Simulation summary

| formula | space group | method | result |
|---|---|---|---|
| RhBiTe | P213, No. 198 | r2SCANh | volume of the unit cell 279.8 Å³; number of atoms in the cell 12 |
| Zr2HfC3 | Immm | PET-MAD-S 1.6 (machine-learned potential) | volume of the unit cell (Z = 2) 155.4 Å³ |
| GaIn6As2PSb4 | Cm, No. 8 | PBEsol | volume of the unit cell 849.9 Å³; number of atoms in the cell 28 |
| Cs4P2O7 | Cm, No. 8 | r2SCAN | volume of the unit cell (26 atoms) 606.3 Å³ |
| Cs2C2N | I4/mmm, No. 139 | r2SCAN | volume of the unit cell (20 atoms) 615.8 Å³ |
| PtIrLa | P-6m2, No. 187 | PET-OMat-S (machine-learned potential) | volume of the unit cell (3 atoms) 68.32 Å³; volume per atom 22.77 Å³ |
| Al3Co | P63/mmc, No. 194 | r2SCAN | volume of the unit cell 110.0 Å³; number of atoms in the cell 8 |
| ordered Sc0.6In0.4N | I4/mmm, No. 139 | PET-OMAD-S (machine-learned potential) | volume of the unit cell (20 atoms) 235.0 Å³ |